DFT results

At the r²SCAN+rVV10 level, K3NaSe2 (P21/m) shows a hydrogenic donor ionization energy E_D of 85.1 meV, a donor Bohr radius of 11.4 Å and a static relative permittivity ε_r screening a point charge of 7.9. According to HSE06 hybrid DFT, an Al-site vacancy in ZnAl10O16 (R3m) (Wyckoff position 3a (0, 0, 0.62)) has a trap level E_t − E_v (3−/2−) of 1.70 eV and a trap depth E_c − E_t (3−/2−) of 4.71 eV. At the r2SCAN meta-GGA level, Mo2O5 (C2/c) shows a total magnetic moment per atom of 0.0 μB/atom. According to r²SCAN+rVV10 shifted to the HSE06 gap, Tl2BiAsTe4 (P2/m) has a calculated absorption onset relative to the band gap of 0.49 eV, a photon energy hν at the 10 per micron onset of direct absorption of 1.23 eV, a coefficient of direct absorption for 589 nm light of 120 per μm and an ideal PCE at 0.5 μm absorber thickness (direct transitions only) of 4.6 %. According to r²SCAN+U, Mg30CoHfO32 (P4/mmm) has a J_s of 0.058 T. At the r2SCAN meta-GGA level, LaMgPd2Al (P4/nmm) shows a real part of the dielectric function at 633 nm of -7.7 and an ε_2 at 633 nm of 12. At the r2SCAN meta-GGA level, CuB2S4O16 (P-1) shows a V_zz(Cu) of -18.7 ×10²¹ V/m², an asymmetry parameter η of the Cu EFG tensor of 0.23, a magnitude of the Cu quadrupole coupling constant of 99.3 MHz, a highest NQR transition frequency for Cu of 50.1 MHz, a V_zz(B) of 0.29 ×10²¹ V/m² and an asymmetry parameter η of the B EFG tensor of 0.18. According to r²SCAN+rVV10, pharmacolite (CaHAsO4·2H2O) has a bulk elastic modulus of 51 GPa. At the r²SCAN+rVV10 level, Ti2VTe4 (C2/m) shows a B/G of 1.49, a longitudinal elastic wave velocity (v_l) of 4.12 km s⁻¹, a transverse wave speed c_T of 2.45 km s⁻¹, an average elastic wave velocity v_m of 2.72 km s⁻¹, a Debye temperature (Θ_D) of 278 K and a glass limit of κ_lat of 0.60 W/m·K. At the r²SCAN+rVV10 with HSE06 band edges level, an AlPO4 (0001)/AcBr3 (10-10) heterostructure shows a valence band discontinuity ΔE_v (positive if higher in AlPO4) of -1.88 eV and a conduction band discontinuity ΔE_c (positive if higher in AlPO4) of 1.04 eV. According to EAM (force field), Ag5Al (P4/mmm) (+0.75% axial strain in the [100] direction) has a strain energy E_s of 0.242 meV per atom and a uniaxial stress (tension positive) of 0.592 GPa. According to r2SCAN meta-GGA, Tl2ZrO3 (Pnma) has a cell volume per atom of 20 Å³ per atom.